Formula	Symmetry	System	Functional	Remark	Result
C49 HfSi2	Cmcm	(021) surface, ending in Si over Si and Hf	r2SCAN	-	outer atoms move out from slab middle (Si) 0.01 Å
(111) L21 Co2FeSi surface	-	a half layer of Fe termination above Co	r2SCAN	-	work function 3.99 eV
CsRbUSe3	C2/c, no. 15	-	r2SCAN+rVV10	-	sizes of spin moments (with spin-orbit coupling, U) 1.81 μB
Ni5Zn2As	I4/mmm, no. 139	-	r2SCAN	-	states at the Fermi level per eV per atom of its element (Ni 3d) 0.71; states at the Fermi level per eV per atom of its element (Zn 3d) 0.015; states at the Fermi level per eV per atom of its element (As 4s) 0.089; states at the Fermi level per eV per atom of its element (As 4p) 0.28
MnNiSi2	Cm	-	r2SCAN	-	states at the Fermi level per eV per atom of its element (Mn 3d) 0.37; states at the Fermi level per eV per atom of its element (Ni 3d) 0.037; states at the Fermi level per eV per atom of its element (Si 3p) 0.023
V2Fe5	I4/mmm, no. 139	-	r2SCAN	-	mean Bader charge (V) 0.47 e; mean Bader charge (Fe) -0.19 e
Y2Ru2Si	C2/c, no. 15	-	r2SCAN	-	colour CIELAB (L*) 78; colour CIELAB (a*) -1; colour CIELAB (b*) 0.00; colour CIELAB (C*) 1
Ni3Se4	Fd-3m, no. 227	-	SevenNet-0 (machine-learned potential)	-	shear modulus (Hill average) 15.18 GPa; Young's modulus (Hill average) 43.34 GPa; elastic constant C11 114.1 GPa; elastic constant C12 93.17 GPa; elastic constant C44 19.48 GPa; Poisson's ratio (Hill average) 0.428
Sr2InSn5	Immm, no. 71	-	r2SCAN	-	absorption of a small sphere in water (400 to 700 nm) 15 μm²/μm³; absorption of a small sphere in water (700 to 1350 nm) 2.3 μm²/μm³
ordered Cd0.2Zn0.8S0.4Se0.6	R3m, no. 160	under biaxial strain of +1.2% in the (0001) plane	r2SCAN	-	mean electron mass 0.14 m_e
Sr7GeN6	Pbcn, no. 60	O atom occupying a N lattice site, Wyckoff 8d, x = 0.17, y = 0.09, z = 1.0, at equilibrium with the competing phases the host would decompose into	r2SCAN with HSE06 band edges	further charges may be stable	formation energy with Fermi level at valence band top (charge +1) -1.18 eV; formation energy with Fermi level at valence band top (charge 0) 0.96 eV
GaAl2P3	Immm, no. 71	lattice parameters set to GaAl2As3 values	PET-OMAD-S (machine-learned potential)	-	lowest optical phonon at the zone centre (negative if imaginary) -29.55 cm⁻¹